Calculations on P_Si in Mg2SiO4 (magnesium orthosilicate) [Cmc2_1, #36] with r²SCAN with HSE06 band edges yield an emission width at 300 K (hole capture at charge -1) of 0.91 eV.
Calculations on Pm on Ca's site in Ca2SiS4 [Pnma] (site 4c at 0.23 0.25 0.48) with r²SCAN with HSE06 band edges (remark: further charges may be stable) yield an emission width at 300 K (hole capture at charge 0) of 0.33 eV.
Calculations on Va_Sr in strontium niobium oxide (Sr4Nb2O9) [P6_3/m, #176] (4f (1/3, 2/3, z) with z = 0.14) with r²SCAN with HSE06 band edges (remark: further charges may be stable) yield an emission width at 300 K (electron capture at charge -1) of 0.72 eV.
With r²SCAN with HSE06 band edges, we obtain for Er on Cu's site in Cu2ZnSnS4 [Pmn21] (remark: further charges may be stable) an emission width at 300 K (hole capture at charge +1) of 0.35 eV.
With DD-RSH-CAM, we obtain for Ga_Ge in Ge4SeS3 [P-1, #2] (Wyckoff 2i, at 0.38 0.25 0.88 in direct coordinates) an emission width at 300 K (electron capture at charge 0) of 0.38 eV.
With r²SCAN with HSE06 band edges, we obtain for As_Si in moganite (silica) (Wyckoff position 8f (0.17, 0.25, 0.15)) an emission width at 300 K (hole capture at charge 0) of 0.99 eV.
With r²SCAN+rVV10 with HSE06 band edges, we obtain for I_Te in wurtzite zinc telluride an emission width at 300 K (hole capture at charge -1) of 0.34 eV.
With r²SCAN with HSE06 band edges, we obtain for Va_O in rubidium samarium oxide (RbSmO2) [R-3m, #166] (remark: further charges may be stable) an emission width at 300 K (hole capture at charge +1) of 0.51 eV.